## Sn2Te5 [C2/m, no. 12]
r2SCAN+rVV10 results
overall nucleus-to-nucleus thickness of the 2D sheet: 3.07 Å
centre-to-centre layer separation in the crystal: 5.91 Å
min. interlayer contact length: 3.40 Å